1. Sc15CoGe32 (Cm): r2SCAN meta-GGA total magnetic moment per formula unit 0.00 μ_B
2. CsAgF4 (Cmc21): r2SCAN+rVV10 total magnetic moment per formula unit 0.00 μ_B
3. K4MgP14 (C2/c): r2SCAN meta-GGA total magnetic moment per formula unit 0.00 μ_B
4. Pb2CoNpO8 (Cmmm): r2SCAN+U total magnetic moment per formula unit 0.00 μ_B
5. YMgPt2 (Fm-3m): r2SCAN meta-GGA total magnetic moment per formula unit 0.00 μ_B
6. Y2PbTe (P4/mmm): r2SCAN+rVV10 total magnetic moment per formula unit 0.00 μ_B
7. La3IrGe2 (Pnma): r2SCAN meta-GGA total magnetic moment per formula unit 0.00 μ_B
8. Na3BS3 (C2/c): r2SCAN+rVV10 total magnetic moment per formula unit 0.00 μ_B